{"formula": "Ag2SiS3", "sg": "P21/c", "case": "electrons", "xc": "r2SCAN with spin–orbit coupling", "absolute Seebeck coefficient S(T = 900 K) at doping level N = 1e+18 cm⁻³ [μV K⁻¹]": -476, "absolute Seebeck coefficient S(T = 900 K) at doping level N = 1e+19 cm⁻³ [μV K⁻¹]": -282, "absolute Seebeck coefficient S(T = 900 K) at doping level N = 1e+20 cm⁻³ [μV K⁻¹]": -120}
{"formula": "Cd8TeSe4S3", "sg": "P3m1", "xc": "PET-OMAD-S+D3(BJ) (machine-learned potential)", "average volume per atom [Å3/atom]": 26.6}